La1 Rh1 Te1 (space group #194) | r2SCAN | Fermi-level density of states g(E_F) in the presence of SOC 0.27 per eV per atom
Hf1 N1 Ti1 (space group #156) | r2SCAN | Fermi-level density of states g(E_F) in the presence of SOC 0.86 per eV per atom | atomization energy per atom with SOC 6.50 eV per atom